First-principles data

VF3 (space group R-3c, #167) / DFT (LDA) / volume of the conventional unit cell (hexagonal axes, Z = 6): 264.2 Å³ / volume per atom: 11.01 Å³
Cs2SeBr6 (space group Fm-3m) / mBEEF / volume of the conventional unit cell: 1367 Å³ / number of atoms in the cell: 36
Mn2SeTe (space group P-6m2) / DFT-PBE / volume of the conventional unit cell: 84.42 Å³ / number of formula units Z: 1 / volume per atom: 21.11 Å³
LiCdPS4 (space group I-4) / WC / volume of the conventional unit cell (14 atoms): 323.0 Å³
GdCo2Ge2 (space group I4/mmm, #139) / DFT-PBEsol / volume of the conventional unit cell: 154.1 Å³ / number of formula units Z: 2
TlGaCr2O8 (space group P-3m1, #164) / DFT (r2SCAN) / volume of the conventional unit cell: 186.7 Å³ / number of atoms in the cell: 12
KBaMg3As3 (space group Pmmn, #59) / r²SCAN+rVV10 / volume of the conventional unit cell: 433.1 Å³ / number of formula units Z: 2
IrSbP (space group P2_1/c, #14) / PET-OMat-S (machine-learned potential) / volume of the conventional unit cell: 227.6 Å³ / number of formula units Z: 4